{"compound": "Mg5TeSe4(001) slab", "space_group": "I-4m2, no. 119", "system": "a half layer of Te termination above Mg, from the bulk band edges", "method": "DFT-HSE06", "valence band maximum below the vacuum level [eV]": 7.5}
{"compound": "Ba2ScGaO5(121) slab", "space_group": "Imma, no. 74", "system": "Sc2O3 termination above O, from the bulk band edges", "method": "DFT-r2SCAN", "valence band maximum below the vacuum level [eV]": 5.3}